Simulation summary

Formula  Symmetry  Theory  Result
Ca2SeF2  I4/mmm  HSE06  conventional cell volume 177.2 Å³; number of atoms in the cell 10
C1 Sn1  C2/m  r2SCAN  volume of the conventional unit cell (Z = 8) 268.7 Å³; volume per atom 16.79 Å³
Ba1 Mo1 S3  C2/m  r2SCAN  unit cell volume (Z = 32) 4074 Å³
Hf4 O16 Sb1 Zr3  P1  r2SCAN  volume of the conventional unit cell 1103 Å³; number of atoms in the cell 96
F3 K1 Pb1  Pmmn  PET-MAD-S 1.6+D3(BJ) (machine-learned potential)  unit cell volume (10 atoms) 200.0 Å³
Ba1 Rh5 Sb2  Immm  r2SCAN  volume of the conventional unit cell (16 atoms) 310.4 Å³
Bi2 Ce1 Li3  P-3m1  PBEsol  conventional cell volume 138.0 Å³; number of formula units Z 1; volume per atom 23.00 Å³
GaBPAs  R3m  PET-MAD-S 1.6 (machine-learned potential)  unit cell volume (hexagonal axes) 201.9 Å³; number of formula units Z 3
GaAlNAs  P3m1  r2SCAN  conventional cell volume (Z = 1) 66.11 Å³; volume per atom 16.53 Å³
La2NiZnO6  R-3  CHGNet 0.3.0 (machine-learned potential)  cell volume V (hexagonal axes) 356.4 Å³; number of formula units Z 3
Bi2 Ca2 Hf5 Ni6 Sc2 Sn5 Te2  I-4m2  r2SCAN  volume of the unit cell 1041 Å³; number of atoms in the cell 48
B1 HfN  -  r2SCAN  unit cell volume (8 atoms) 91.81 Å³